Calculated properties

| formula | symmetry | system | theory | result |
|---|---|---|---|---|
| tetragonal Ta2B (ditantalum boride) | I4/mcm | - | PBEsol | density of electronic states g(E) within roughly 0.2 eV on either side of the Fermi level 0.475 states/eV per atom |
| tetragonal ZnTaNb6 | I4/mmm | - | WC | density of electronic states g(E) within roughly 0.2 eV on either side of the Fermi level 1.221 states/eV per atom |
| VPbO2 | R-3m | +3% uniaxial strain along [1-100], other dimensions held | LDA | density of electronic states g(E) within roughly 0.2 eV on either side of the Fermi level 0.973 states/eV per atom; average Fermi velocity 2.135 10⁵ m/s; spin polarization near the Fermi level 90.70 %; maximum spin magnetic moment on a single atom 1.682 Bohr magnetons |
| monoclinic InAg4Au | C2/m | (100)-oriented surface, 13.0 Å film | PBEsol | density of electronic states g(E) within roughly 0.2 eV on either side of the Fermi level 0.282 states/eV per atom |
| Sc4TiSb5 | I4/mmm | (110) surface, 11.5 Å film | PBEsol | density of electronic states g(E) within roughly 0.2 eV on either side of the Fermi level 0.385 states/eV per atom |
| tetragonal In3Pt4Ge | I4/mmm | - | optPBE-vdW | density of electronic states g(E) within roughly 0.2 eV on either side of the Fermi level 0.375 states/eV per atom |
| cubic Sn2Pd | Fm-3m | +3% uniaxial strain along [001] | PBEsol | density of electronic states g(E) within roughly 0.2 eV on either side of the Fermi level 0.389 states/eV per atom; average Fermi velocity 9.453 10⁵ m/s; uniaxial stress (tension positive) 1.806 GPa |
| orthorhombic SnPtMg2 | Cmc21 | - | PBEsol | density of electronic states g(E) within roughly 0.2 eV on either side of the Fermi level 0.350 states/eV per atom |
| NbWSSe3 | P3m1 | +1.6% biaxial strain in the (0001) plane | r2SCAN+rVV10 | density of electronic states g(E) within roughly 0.2 eV on either side of the Fermi level 0.519 states/eV per atom |
| tetragonal ZrCo2Ge2 | I4/mmm | +1.6% biaxial strain in the (110) plane | HSE03 | density of electronic states g(E) within roughly 0.2 eV on either side of the Fermi level 0.368 states/eV per atom; strain energy Es 8.480 meV atom⁻¹; mean biaxial stress (tension positive) 5.710 GPa |
| trigonal LaMg2As2 | P-3m1 | +4.5% biaxial strain in the (0001) plane, other dimensions held | revTPSS | density of electronic states g(E) within roughly 0.2 eV on either side of the Fermi level 0.436 states/eV per atom |
| cubic NbGe | P213 | (001)-oriented surface, 12.7 Å film | LDA | density of electronic states g(E) within roughly 0.2 eV on either side of the Fermi level 0.541 states/eV per atom |